First-principles data

LaThN2 (space group R-3m)
functional: DFT (r2SCAN)
reflection dip wavelength λ_dip: 600 nm
reflectivity at the dip: 2 %

HfRhPdIn (space group F-43m)
functional: DFT (r2SCAN)
reflection dip wavelength λ_dip: 600 nm
reflectivity at the dip: 31 %

Y3Pd2Zn7 (space group R-3m)
functional: DFT (r2SCAN)
reflection dip wavelength λ_dip: 440 nm
reflectivity at the dip: 36 %

Ca2Ni3Si5 (space group Ibam)
functional: DFT (r2SCAN)
reflection dip wavelength λ_dip: 420 nm
reflectivity at the dip: 41 %

Y2AgSi2 (space group P4/mbm)
functional: DFT (r2SCAN)
reflection dip wavelength λ_dip: 700 nm
reflectivity at the dip: 38 %

CaZrB4 (space group P6/mmm)
functional: DFT (r2SCAN)
reflection dip wavelength λ_dip: 660 nm
reflectivity at the dip: 32 %

K8PbTe6 (space group I-42m)
functional: r²SCAN+rVV10
reflection dip wavelength λ_dip: 510 nm
reflectivity at the dip: 13 %

BaCu2In (space group R-3m)
functional: DFT (r2SCAN)
reflection dip wavelength λ_dip: 410 nm
reflectivity at the dip: 25 %

BaNiGe3 (space group I4mm)
functional: DFT (r2SCAN)
reflection dip wavelength λ_dip: 460 nm
reflectivity at the dip: 49 %

ScZnIn (space group P63mc)
functional: DFT (r2SCAN)
reflection dip wavelength λ_dip: 440 nm
reflectivity at the dip: 43 %

Hf2NbAl (space group P4/mmm)
functional: DFT (r2SCAN)
reflection dip wavelength λ_dip: 390 nm
reflectivity at the dip: 48 %

SrMgGa3 (space group I-4m2)
functional: DFT (r2SCAN)
reflection dip wavelength λ_dip: 410 nm
reflectivity at the dip: 54 %